Computed values

## A15 Mo3Sn (Pm-3n)
HISS results
volume of the conventional unit cell (Z = 2): 128.7 Å³
volume per atom: 16.08 Å³

## AgSrCO3F (P-6m2)
DFT-LDA results
volume of the conventional unit cell (7 atoms): 98.01 Å³

## BaRhGe3 (I4mm)
r2SCAN+D3(BJ)-ATM results
volume of the conventional unit cell (Z = 2): 209.7 Å³

## Li3LuI6 (C2/m)
r2SCAN+rVV10 results
volume of the conventional unit cell (Z = 2): 651.8 Å³

## Ca(OH)2 (Pnma)
r2SCAN meta-GGA results
volume of the conventional unit cell (Z = 4): 197.6 Å³

## Cd2HgZn3Te6 (P31m)
DFT-LDA results
volume of the conventional unit cell: 366.7 Å³
number of atoms in the cell: 12
volume per atom: 30.56 Å³

## Ba2Ta2O7 (Fd-3m)
MACE-MPA-0+D3(BJ) (machine-learned potential) results
volume of the conventional unit cell: 1333 Å³
number of atoms in the cell: 88

## PdRh2Ga3 (P4/mmm)
rSCAN results
volume of the conventional unit cell: 83.66 Å³
number of atoms in the cell: 6